DFT results

Compound  Space group  Method  p-type zT_max at 600 K with κ_lat extrapolated from 300 K
NaAgIn2Se4  P2/c, #13  derived from AMSET without the carriers' screening of phonons (r2SCAN's bands fitted to HSE06's, with spin-orbit coupling), and from the phonons' Boltzmann equation (r2SCAN+rVV10)  1.42